Experimentally, CaAl2O4 (P21/c) has a standard entropy of 27.25 cal/(mol K) (298 K).
Q: What does a learned potential, harmonic, on a structure that the potential relaxed and DFT didn't give for CaAl2O4 (P21/m) (element: Ca)?
A: The ω_upper/ω_lower of the lowest phonon gap (MLIP, 1 if none) is 1, the MLIP zero-point energy E_ZPE is 84.3 meV per atom, the vibrational entropy at 298 K by a learned potential is 87.5 J/(mol K), the centroid of the Ca partial VDOS from a machine-learned force field (MLFF) is 245 cm-1 and the rms displacement of Ca along one axis at 298 K from a machine-learned potential is 0.068 Å.

Task: estimate the a learned potential, harmonic, on a structure that the potential relaxed and DFT didn't result for ZnNiZrO5 (Pbam).
Answer: ω_upper/ω_lower of the lowest phonon gap (MLIP, 1 if none) 1.01, MLIP zero-point energy E_ZPE 74.5 meV per atom and vibrational entropy at 298 K by a learned potential 130.4 J/(mol K)